Calculated properties

Crystal; Space group; Functional; Longitudinal speed of sound in a polycrystal [km/s]; Transverse speed of sound in a polycrystal [km/s]; Elastic Debye temperature [K]
TiWCo₆; Fm3̄m, #225; PET-OMat-S (machine-learned potential); 5.962; 3.409; 499.9
TiCr₂Mn; F4̄3m, #216; MACE-MPA-0 (machine-learned potential); 6.138; 2.911; 419.5
Mg₃Sr; Fm3̄m, #225; r2SCAN meta-GGA; 4.578; 2.581; 280.9
LiNbRuGe; F4̄3m, #216; PET-OMat-S+D3(BJ) (machine-learned potential); 6.036; 3.298; 456.0
Si₂GeGa; Cm, #8; DFT (PBEsol); 4.741; 2.805; 348.2
Co₄Ni₂Al₅In; I4/mmm, #139; DFT (PBEsol); 6.381; 3.358; 488.3
YRuO₃; Pnma, #62; DFT (PBEsol); 6.497; 3.098; 464.2